Gd3ScO6 (Cmc21, no. 36); r2SCAN and HSE06; ωLO,max 683 cm⁻¹